Zn3WN4 (Pmn21) was studied in the RPA on formation and cohesion (on r²SCAN's orbitals), where its cohesive energy by the RPA equals 4.16 eV per atom and its formation energy by the RPA equals -0.31 eV per atom.

Within the RPA on formation and cohesion (on r²SCAN's orbitals), orthorhombic NaClO4 (Cmcm) is found to have a cohesive energy by the RPA of 2.57 eV per atom and a formation energy by the RPA of -0.57 eV per atom. Measurements on it find a cohesive energy of 2.818 eV per atom and a formation enthalpy of -92.18 kcal/mol (orthorhombic, 298 K).